tin zinc selenide Sn4ZnSe5 in I4; PET-OMat-S (machine-learned potential); cell volume 536.9 Å³; number of formula units Z 2
cesium strontium calcium bromide Cs2SrCaBr6 in C2/m; r²SCAN+rVV10; cell volume (20 atoms) 729.0 Å³
La5CSb3 in P6_3/mcm; r²SCAN; cell volume (Z = 2) 534.4 Å³
rubidium sodium gadolinium hydride Rb2NaGdH6 in Fm-3m; r²SCAN; cell volume 751.6 Å³; number of formula units Z 4
TlH3 in Pm-3m; LDA; cell volume (4 atoms) 58.15 Å³
Ni7Al2Pb2 in P-6m2; MACE-MPA-0 (machine-learned potential); cell volume 156.9 Å³; number of atoms in the cell 11
fluorite-type AuGa2; HSE06; cell volume 230.8 Å³; number of atoms in the cell 12
hafnium ruthenium nitride Hf4RuN4 in I4/m; r²SCAN; cell volume (Z = 2) 221.6 Å³; volume per atom 12.31 Å³
AsNO in Cc; mBEEF; cell volume 181.6 Å³; number of atoms in the cell 12
thallium lutetium oxide TlLuO2 in R-3m; r²SCAN; cell volume (hexagonal axes, Z = 3) 193.4 Å³; volume per atom 16.12 Å³
La-Au-Al compound LaAu3Al7 in R-3c; r²SCAN; cell volume (hexagonal axes, Z = 6) 1221 Å³; volume per atom 18.50 Å³
Li-Ag-Au-Sn compound LiAgAuSn in F-43m; r²SCAN+D3(BJ); cell volume 281.0 Å³; number of formula units Z 4
barium iron nitride Ba3FeN3 in P6_3/m; r²SCAN; cell volume (Z = 2) 314.9 Å³
Rh-Zn compound RhZn3 in I4/mmm; r²SCAN; cell volume 107.8 Å³; number of formula units Z 2
ZnCu2Al3 in P4/mmm; PBEsol; cell volume 83.38 Å³; number of formula units Z 1
calcium magnesium tin germanide Ca4Mg4Sn3Ge in I4mm; MACE-MPA-0 (machine-learned potential); cell volume (24 atoms) 635.6 Å³
CdZn3Se4 in P-43m; HSE06; cell volume 196.2 Å³; number of formula units Z 1; volume per atom 24.53 Å³
HgCrTeO6 in C2/c; r²SCAN; cell volume (36 atoms) 467.6 Å³
Ti-Ni compound TiNi in P-6m2; PBEsol; cell volume (2 atoms) 26.31 Å³; volume per atom 13.16 Å³
zirconium copper silicide Zr3Cu4Si2 in P-62m; r²SCAN; cell volume 138.4 Å³; number of formula units Z 1
Li4Sr2MgGe2N6 in C2/m; r²SCAN; cell volume 369.3 Å³; number of atoms in the cell 30; volume per atom 12.31 Å³
Sc7O2N5 in R-3m; r²SCAN; cell volume (hexagonal axes, 42 atoms) 473.3 Å³
Ni-Pd-Pt compound Ni2Pd3Pt in C2/m; r²SCAN; cell volume 330.7 Å³; number of atoms in the cell 24
lithium platinum iodide Li2PtI6 in R-3; r²SCAN+rVV10; cell volume (hexagonal axes, Z = 3) 856.2 Å³
Hf-Nb-Mn compound HfNbMn2 in P4/mmm; vdW-DF; cell volume 62.21 Å³; number of atoms in the cell 4; volume per atom 15.55 Å³
V-In compound V2In in I4/mmm; vdW-DF3-opt1; cell volume (Z = 2) 93.61 Å³; volume per atom 15.60 Å³
Ca-Pd-Bi compound CaPd6Bi in Fm-3m; r²SCAN; cell volume (32 atoms) 544.0 Å³; volume per atom 17.00 Å³
lanthanum oxide La2O3 in R-3c; r²SCAN; cell volume (hexagonal axes, 30 atoms) 527.0 Å³; volume per atom 17.57 Å³
Li2RhCl6 in P21/c; r²SCAN; cell volume 390.2 Å³; number of formula units Z 2
Pt-Ag compound PtAg in P4/mmm; EAM (force field); cell volume 95.11 Å³; number of formula units Z 3
Cu2Al2SSe3 in C2; rSCAN; cell volume 331.7 Å³; number of atoms in the cell 16; volume per atom 20.73 Å³
zinc tin bromide ZnSnBr6 in R-3; PBEsol; cell volume (hexagonal axes) 655.7 Å³; number of formula units Z 3